{"compound": "DyTlTe2", "space_group": "#166", "method": "r2SCAN+rVV10 and r2SCAN", "Fröhlich polaron constant α of conduction electrons": 1.87, "electron polaron binding energy [meV]": 30, "hole Fröhlich parameter αh": 0.831, "hole polaron binding energy [meV]": 13, "polaron effective mass mp* (holes) [mₑ]": 0.23, "mean LO phonon frequency ωLO [meV]": 16}
{"compound": "VSeBr", "space_group": "#12", "method": "r2SCAN+rVV10", "local magnetic moment on V [μ_B]": 1.85, "local magnetic moment on Se [μ_B]": -0.13, "local magnetic moment on Br [μ_B]": -0.03}
{"compound": "BeZn3Te4", "space_group": "#215", "system": "at 300 kelvin", "method": "r2SCAN+rVV10", "phonon frequency below which 50% of the heat is carried [cm⁻¹]": 36, "phonon frequency below which 90% of the heat is carried [cm⁻¹]": 79}
{"compound": "C14 Mn2Ta", "system": "(10-10) surface, terminated by a half layer of Mn, with 2 Mn and 2 Ta beneath", "method": "r2SCAN meta-GGA", "surface energy per unit area [J/m²]": 2.68}